Simulation summary

With PET-OMat-S (machine-learned potential), we obtain for AuCrTe$_2$ in No. 164 a unit cell volume (Z = 1) of 94.82 Å³.
Calculations on MgZnCd$_2$TeSe$_3$ in No. 8 with GGA-PBEsol yield a volume of the unit cell of 441.7 Å³ and a number of atoms in the cell of 16.
Calculations on CuAu-ordered copper gallium diselenide with HSE yield a conventional cell volume of 88.44 Å³, a number of atoms in the cell of 4 and a volume per atom of 22.11 Å³.
Calculations on Hg3In2Se6 in C2 with optB86b-vdW yield a cell volume V (22 atoms) of 644.4 Å³ and a volume per atom of 29.29 Å³.
Calculations on TiNiSb in P4/nmm with LDA yield a unit-cell volume of 95.09 Å³, a number of atoms in the cell of 6 and a volume per atom of 15.85 Å³.
With r²SCAN, we obtain for ZrMoPt$_4$ in No. 47 a volume of the unit cell of 96.15 Å³ and a number of formula units Z of 1.
With GGA-PBE, we obtain for hexagonal FeTe in P63/mmc a unit cell volume of 74.29 Å³ and a number of atoms in the cell of 4.
With SevenNet-0 (machine-learned potential), we obtain for Co$_3$PdSi$_4$ in No. 146 a unit cell volume (hexagonal axes) of 283.2 Å³ and a number of formula units Z of 3.
With MACE-MPA-0 (machine-learned potential), we obtain for Cd$_2$ZnSe$_3$ in No. 44 a cell volume (12 atoms) of 334.7 Å³ and a volume per atom of 27.89 Å³.
With GGA-PBE, we obtain for AuAg$_2$AsO$_4$ in No. 121 a conventional cell volume of 243.6 Å³, a number of atoms in the cell of 16 and a volume per atom of 15.23 Å³.
Calculations on TlLuOS in No. 166 with r2SCAN+rVV10 yield a unit cell volume (hexagonal axes) of 488.4 Å³ and a number of formula units Z of 6.
With r2SCAN+rVV10, we obtain for TiNF in R-3m a unit cell volume (hexagonal axes) of 198.4 Å³ and a number of atoms in the cell of 18.